First-principles data

| compound | symmetry | theory | log moment slope with log volume | hydrostatic bulk modulus [GPa] |
|---|---|---|---|---|
| TiTa3Nb2 | Cmmm | r2SCAN meta-GGA | 7.74 | 169 |
| tetragonal La$_2$NiPt$_4$Sb$_3$ | P$\bar{4}$m2 | r2SCAN meta-GGA | 2.21 | 123 |
| monoclinic CrRhPt | C2/m | r2SCAN meta-GGA | 1.60 | 220 |
| orthorhombic La$_6$AsP$_4$ | Cmcm | r²SCAN+rVV10 | 1.14 | 65.7 |
| orthorhombic Y$_6$Co$_2$Zn | Immm | r2SCAN meta-GGA | 2.01 | 52.3 |
| orthorhombic CeOs$_2$B$_2$ | Fddd | r2SCAN meta-GGA | 7.90 | 186 |
| Zr8Fe2Zn | C2/m | r2SCAN meta-GGA | 4.06 | 90.8 |
| monoclinic La$_3$Fe$_2$In$_3$ | C2/m | r2SCAN meta-GGA | 0.99 | 50.3 |